{"formula": "Hf2N3Sr", "sg": "P-3m1", "case": "(0001) facet, alternative slab cut", "xc": "r²SCAN", "specific surface energy [J/m^2]": 1.9}